According to r2SCAN, RbBa₄TaNb₁₂O₂₂ (I4mm, tetragonal) has a unit cell volume of 1098 Å³ and a number of atoms in the cell of 80.